Simulation summary

Q: What does r²SCAN give for Hf4CN3 (Pm-3m, cubic)?
A: The unit cell volume is 93.65 Å³, the number of formula units Z is 1 and the volume per atom is 11.71 Å³.

Task: estimate the rev-vdW-DF2 result for Pt3TeS3Se2 (P3m1, trigonal).
Answer: unit-cell volume 177.7 Å³ and number of formula units Z 1

Task: estimate the GGA-PBEsol result for CsCl2 (C2/m).
Answer: unit cell volume 451.7 Å³, number of atoms in the cell 12 and volume per atom 37.64 Å³

Q: What does r²SCAN give for Mn4Co8GaSi3 (R-3m, rhombohedral)?
A: The unit cell volume (hexagonal axes) is 528.0 Å³ and the number of atoms in the cell is 48.

Task: estimate the r2SCAN+D3(BJ) result for C4H10Se (P1, triclinic).
Answer: conventional cell volume (30 atoms) 273.3 Å³

Q: What does MACE-MPA-0 (machine-learned potential) give for MgPdCuSi (F-43m, cubic)?
A: The unit cell volume is 229.0 Å³ and the number of atoms in the cell is 16.

Q: What does PET-OMat-S (machine-learned potential) give for marcasite-type RuSb2?
A: The volume of the unit cell (6 atoms) is 130.9 Å³.

Q: What does GGA-PBE give for HfZrS4 (Pmmn, orthorhombic)?
A: The unit cell volume (12 atoms) is 247.8 Å³.

Q: What does r²SCAN give for CrB-type NbB (Cmcm, orthorhombic)?
A: The volume of the conventional unit cell (8 atoms) is 91.36 Å³.

Task: estimate the TM result for RuB2 (Pmmn, orthorhombic).
Answer: volume of the unit cell (Z = 2) 53.14 Å³

Q: What does r²SCAN give for CuFeGe2O6 (C2/c, monoclinic)?
A: The conventional cell volume (Z = 4) is 459.2 Å³.

Q: What does GGA-PBEsol give for Hf4AuAgAl6 (C2/m, monoclinic)?
A: The unit cell volume is 409.4 Å³ and the number of formula units Z is 2.